Simulation summary

Task: estimate the r²SCAN+rVV10 result for C14H10F2N2 (space group P21/c).
Answer: B0 13 GPa

Q: What does r²SCAN+rVV10 give for the 119Sn Mössbauer spectrum of Ba2MgSnSe5 (space group Cmc21)?
A: The Sn Mössbauer isomer shift with respect to CaSnO3 or SnO2 is 1.62 mm/s, the quadrupolar splitting for Sn is -0.51 mm/s, the principal component of the electric field gradient at the tin site is 5.50 ×10²¹ V/m² and the Sn-site field-gradient asymmetry parameter is 0.88.